Computed values

formula; space group; system; method; remark; highest optical phonon frequency at Γ [cm^-1]
MnMgBaTe3; No. 63; -; r²SCAN+rVV10; without LO-TO splitting; 234
LaAcK2Te4; No. 10; -; DFT-PBEsol; without LO-TO splitting; 139
CaBa3S4; No. 123; in the unit cell of Ba3CaSe4; DFT (r2SCAN); without LO-TO splitting; 262
Nb2Ba4O9; No. 164; -; DFT (r2SCAN); "has imaginary modes; without LO-TO splitting"; 818
NiV2ZrSi2; No. 166; -; SevenNet-l3i5 (machine-learned potential); "doubtful: it relaxed to a cell whose proportions differ from the given one's by over 8%; without LO-TO splitting"; 387
KNa2Au3P2; R-3m; +1.5% shear strain between [1-100] and [0001]; DFT-PBEsol; without LO-TO splitting; 357
InAl3P3As; Pmm2; -; PET-OMAD-S (machine-learned potential); without LO-TO splitting; 437
Sn2ZnMgSb4; No. 82; pressurized to 4.5 GPa; DFT (r2SCAN); without LO-TO splitting; 309
Sn3NiRu2; No. 65; -; DFT-PBEsol; without LO-TO splitting; 253
BiLaSrBaO6; No. 7; -; DFT (r2SCAN); without LO-TO splitting; 596
Al3As2Bi; No. 44; -; DFT-PBEsol; without LO-TO splitting; 349
Cu2Mn; No. 71; -; PET-OMat-S (machine-learned potential); "doubtful: it relaxed to a cell whose proportions differ from the given one's by over 8%; without LO-TO splitting"; 235
chalcopyrite silver gallium ditelluride; -; -; vdW-DF-cx; without LO-TO splitting; 199
Ca5GeSe6; No. 12; -; r²SCAN+rVV10; without LO-TO splitting; 250
CrAlGeO6; No. 102; -; r²SCAN+U; without LO-TO splitting; 801
CdI2-type palladium ditelluride; -; -; r²SCAN+rVV10; without LO-TO splitting; 181